Calculated properties

## ZrCu4Cd (space group F-43m)
DFT (PBEsol) results
volume: 14.0 Å³ per atom

## barium palladium germanide Ba₂Pd₅Ge₃ (space group Ibam, #72)
DFT (r2SCAN) results
Fermi-level DOS projected onto Ba 5d orbitals (per eV per Ba atom): 0.54
Fermi-level DOS projected onto Pd 4d orbitals (per eV per Pd atom): 0.31
Fermi-level DOS projected onto Ge 4s orbitals (per eV per Ge atom): 0.065
Fermi-level DOS projected onto Ge 4p orbitals (per eV per Ge atom): 0.76

## TiV₂Mo₅ intermetallic (space group I4/mmm, #139)
DFT (r2SCAN) results
average interband ε₂ between 800 and 2500 nm: 39

## BaZnCO₃F₂ (space group P6₃/m, #176), v_{Ba} center
hybrid DFT (HSE06) results
remark: further charges may be stable
transition level ε(-2/+1) measured from the VBM: 0.80 eV
transition level ε(-2/+1) measured down from the CBM: 6.35 eV

## NaSO4 (space group P-1)
DFT (r2SCAN) results
enthalpy of formation: -1.58 eV atom⁻¹

## MgRuPtSn intermetallic (space group Pmmm, #47)
DFT (r2SCAN) results
ε_1 at 633 nm: 5.4
imaginary part of the dielectric function at 633 nm: 22

## MoSnS3Se (space group C2/m)
DFT (r2SCAN) results
enthalpy of formation: -0.49 eV atom⁻¹

## Rb₃AgSe₂O₈ (space group P3̄m1, #164)
r2SCAN shifted to the HSE06 gap results
long-wavelength refractive index: 1.69
optical permittivity ε_opt: 2.86
589 nm refractive index: 1.71
double refraction at long wavelengths: 0.018
optical birefringence at 589 nm: 0.018
Abbe number: 44